First-principles data

C2H8ClNOGe [P-1] by HSE06+D3 => conventional cell volume 320.4 Å³, number of atoms in the cell 28, volume per atom 11.44 Å³
Sr2Ir2Sn [Immm] by r²SCAN+rVV10 => conventional cell volume 242.4 Å³, number of formula units Z 2
Cs2FO12Sb4Y [R-3] by HSEsol => unit-cell volume (hexagonal axes) 1012 Å³, number of atoms in the cell 60, volume per atom 16.86 Å³
CHf3N3Ti [P4/mmm] by r²SCAN+D3(BJ)-ATM+SOC => volume of the unit cell 90.12 Å³, number of atoms in the cell 8